First-principles data

- CuIn2PSe2 (I-4m2): derived from HSE06, and from the study of doping limits (r²SCAN, against HSE06's band edges) energy difference between the n-type and p-type doping limits 0.63 eV
- chalcopyrite silver aluminum ditelluride: derived from HSE06, and from the study of doping limits (r²SCAN, against HSE06's band edges) energy difference between the n-type and p-type doping limits 1.37 eV
- ZnBe<sub>2</sub>Te<sub>3</sub> (Cc, #9): derived from HSE06, and from the study of doping limits (r²SCAN, against HSE06's band edges) energy difference between the n-type and p-type doping limits 2.67 eV